Simulation summary

Ga2 Mg4 Y1 [Cmmm, #65]; r2SCAN meta-GGA; bare intraband plasma frequency ħω_p 5.32 eV; minimum Drude plasma frequency over polarization directions 5.17 eV; lowest plasmon energy 12.70 eV; plasmonic quality factor −ε1/ε2 at 633 nm 0.28; solar absorptance of an opaque sample 33 %; light transmittance τv of a 10 nm layer 18 %